{"compound": "zinc telluride", "method": "WC", "unit cell volume [Å³]": 230.4, "number of atoms in the cell": 8}
{"compound": "rhombohedral Co12Zn3InN3", "space_group": "R-3m", "method": "r²SCAN", "unit cell volume (hexagonal axes, 57 atoms) [Å³]": 615.0}
{"compound": "W2Mo8Cr", "space_group": "C2/m", "method": "r²SCAN+rVV10", "unit cell volume (Z = 2) [Å³]": 335.2}
{"compound": "rock-salt indium nitride", "method": "SevenNet-0 (machine-learned potential)", "unit cell volume [Å³]": 104.5, "number of atoms in the cell": 8, "volume per atom [Å³]": 13.07}